DFT results

Task: estimate the r2SCAN result for tetragonal Zn4PdBa2Ge3 [P-4m2, no. 115].
Answer: Drude plasma energy ħΩ_p 3.49 eV, Fermi-surface rms average of vF 6.33 ×10⁵ m/s, interconnect figure of merit ρλ 27.7 ×10⁻¹⁶ Ω m², lowest Drude plasma frequency 1.65 eV, Drude plasma energy (maximum over directions) 4.11 eV and product of bulk resistivity and mean free path (ρ0λ) along the optimal axis 20.6 ×10⁻¹⁶ Ω m²

Q: What does PBEsol give for tetragonal SnZn2GeP4 [I-4, no. 82] (strained +3.6% in shear between [100] and [001])?
A: The lowest q = 0 optical phonon frequency ν_opt (minus sign if imaginary) is 85.28 cm-1.

Q: What does r2SCAN+rVV10 give for tetragonal Bi2CdMgRb2 [P-4m2, no. 115]?
A: The electron DOS mass mde is 0.074 mₑ, the effective density of states at the conduction band edge at room temperature is 5e+17 per cm³, the gap to the next-higher conduction band is 0.55 eV, the mh is 0.41 mₑ, the DOS effective mass m*_DOS (holes) is 1.7 mₑ and the effective density of states at the valence band edge at room temperature is 5.4e+19 per cm³.

Task: estimate the r2SCAN+U result for an orthorhombic NiFeO5P(001) slab [Pnma, no. 62] (top layer 2 O, then Fe).
Answer: local magnetic moment of the topmost Fe atoms 3.70 μ_B and local magnetic moment of the topmost Ni atoms 1.66 μ_B

Task: estimate the r2SCAN+DMFT at 600 K with a fixed double counting, paramagnetic result for orthorhombic AlFe5Si4 [P212121, no. 19] (double counting: fixed, bands: r2scan, kelvin: 600).
Answer: DMFT-calculated electronic gap of the paramagnet 0.0 eV, DMFT mass renormalization 1.41, electronic specific heat coefficient γ per formula unit from dynamical mean-field theory 27.3 mJ/(mol K²), DMFT long-time local moment along one axis in the paramagnetic state, maximum over sites 0.28 μ_B and largest DMFT instantaneous on-site magnetic moment (z component) 1.62 μ_B

Q: What does GW (G₀W₀@r2SCAN) give for tetragonal SrCa4O5 [I4/m, no. 87]?
A: The calculated minimum direct energy gap is 5.931 eV.

Task: estimate the r2SCAN result for hexagonal nickel [P63/mmc, no. 194].
Answer: ΔHf 0.02 eV/atom

Task: estimate the r2SCAN+rVV10 result for CdSnCl4 [P2/m].
Answer: energy above hull (E_hull) 63 meV/atom, cohesive energy 2.93 eV/atom, volumetric mass density 3.81 g cm⁻³ and SOC-corrected formation energy -1.254 eV/atom

Task: estimate the HSE06 result for triclinic Y12Si5S28 [P1, no. 1].
Answer: calculated Eg^SOC 2.68 eV
When Y6Si2.5S14 (alloy, hexagonal, P63) is measured, the band gap is 2.4 eV.

Task: estimate the r2SCAN result for orthorhombic Al3Ga2Zn3 [Immm, no. 71].
Answer: ΔHf 0.07 eV/atom

Task: estimate the r2SCAN result for tetragonal Ga2PtRhLa [P4/nmm, no. 129].
Answer: hyperbolic bandwidth 0.00 eV and average interband contribution to Im(ε) in the 800–2500 nm range 40

Q: What does r2SCAN+rVV10 give for orthorhombic RhSrBaAs [Amm2, no. 38]?
A: The electric field gradient Vzz at Ba is 7.48 ×10²¹ V/m², the asymmetry parameter η of the Ba EFG tensor is 0.06, the unsigned quadrupole coupling constant (QCC) of Ba is 42.7 MHz, the highest pure quadrupole resonance frequency of barium is 21.4 MHz, the electric field gradient Vzz at Sr is 5.11 ×10²¹ V/m² and the asymmetry parameter η of the Sr EFG tensor is 0.53.

Q: What does r2SCAN+rVV10 give for alpha-tin(II) sulfide?
A: The phonon free energy at 50 K is 26 meV/atom, the phonon free energy at 100 K is 21 meV/atom, the phonon free energy at 200 K is -3 meV/atom, the phonon free energy at 298 K is -38 meV/atom, the phonon free energy at 600 K is -188 meV/atom and the phonon free energy at 1000 K is -447 meV/atom.

Q: What does r2SCAN give for RnF4 [P21/c]?
A: The r2SCAN gap without SOC is 3.28 eV.

Task: estimate the r2SCAN result for cubic double perovskite strontium aluminum tantalate (uniaxially strained by +1.2% along [001]).
Answer: lowest q = 0 optical phonon frequency ν_opt (minus sign if imaginary) 16.21 cm-1

Task: estimate the r2SCAN+U result for cubic TaNpK2O6 [Fm-3m, no. 225].
Answer: mean Bader basin volume V_Bader of K 16.9 Å3, mean Bader basin volume V_Bader of Np 14.8 Å3, mean Bader basin volume V_Bader of Ta 9.1 Å3 and mean Bader basin volume V_Bader of O 14.0 Å3

Q: What does r2SCAN+rVV10 give for HfAlON glass (28.5 at.% Hf, 10 at.% Al, 40.6 at.% O and 20.9 at.% N) (remark: a learned potential made the glass)?
A: The vibrational specific heat (harmonic, T = 500 K) is 0.347 kJ/(kg K) and the vibrational specific heat (harmonic, T = 600 K) is 0.361 kJ/(kg K).

Q: What does HSE06 give for triclinic C7H16F3NO3S [P-1, no. 2]?
A: The calculated lowest direct bandgap is 7.92 eV and the calculated Eg^SOC is 7.87 eV.

Q: What does r2SCAN give for orthorhombic AlGa3Zn2 [Cmmm, no. 65]?
A: The average net Bader charge per Zn atom is -0.21 e, the average net Bader charge per Ga atom is -0.11 e and the average net Bader charge per Al atom is 0.75 e.

Q: What does PET-OMat-S (machine-learned potential) give for orthorhombic Al3Ti2W [Amm2, no. 38] (uniaxially strained by -2.4% along [001])?
A: The average volume per atom is 15.7 A^3/atom.

Q: What does r2SCAN give for LuPt [Cmcm]?
A: The lowest q = 0 optical phonon frequency ν_opt (minus sign if imaginary) is 77.80 cm-1, the electron-phonon coupling parameter is 0.353 and the electronic mean free path at room temperature is 8.310 nm.

Q: What does r2SCAN give for AgP2 [P21/c]?
A: The mean longitudinal optical phonon energy is 17 meV.

Q: What does r2SCAN give for an orthorhombic Zr4HfCN4(010) slab [Imm2, no. 44] (6.8 Å thick film) (remark: doubtful)?
A: The N(E) within ~0.2 eV of EF is 0.219 states/eV per atom.

Task: estimate the MACE-MPA-0+D3(BJ) (machine-learned potential) result for monoclinic dicopper tin trisulfide [Cc, no. 9] (uniaxially strained by -0.5% along [001]).
Answer: lowest q = 0 optical phonon frequency ν_opt (minus sign if imaginary) 54.07 cm-1

Task: estimate the r2SCAN+rVV10 result for rhombohedral GaSbTe2 [R3m, no. 160].
Answer: magnetic moment 0.00 μB per atom

Task: estimate the r2SCAN result for tetragonal SnPdCoTi [I-4m2, no. 119].
Answer: ε2 at 3 eV excluding the intraband (Drude) term 22 and ε2 at 5 eV excluding the intraband (Drude) term 10

Task: estimate the PBEsol result for monoclinic Pt4Co2Ni5 [Cm, no. 8].
Answer: volumetric mass density 14.66 g cm⁻³, average nearest-neighbor distance 2.491 Å, lattice parameter a 13.19 Å, cell parameter along the b axis 3.683 Å, c 5.747 Å and cell angle beta (conventional cell) 104.7 degrees

Q: What does r2SCAN+U give for a monoclinic CrBa2O4(001) slab [P21/c, no. 14] (top layer Ba, then O, pattern: 2 of 2 that end so)?
A: The local magnetic moment of the topmost Cr atoms is 1.47 μ_B.

Task: estimate the r2SCAN + spin-orbit coupling result for A15 AlV3.
Answer: V orbital moment for magnetization along [1 −1 −1] -0.017 μ_B and V orbital moment for magnetization along [110] -0.019 μ_B

Q: What does HSE06 give for Ti on Zr's site next to Y on Zr's site in monoclinic ZrO2 [P21/c] (remark: the host may rearrange around Ti_Zr–Y_Zr(+1))?
A: The E(+/0) - E_VBM is 0.32 eV and the donor ionization energy (+/0) is 4.89 eV.

Task: estimate the r2SCAN result for orthorhombic Sn3NiLa4 [Pmm2, no. 25].
Answer: DOS(EF) 0.76 per eV per atom

Task: estimate the r2SCAN result for monoclinic PbLiNaO3 [C2/m, no. 12].
Answer: energy above hull (E_hull) 8 meV/atom, cohesive energy 3.86 eV/atom, volumetric mass density 6.57 g cm⁻³ and SOC-corrected formation energy -1.492 eV/atom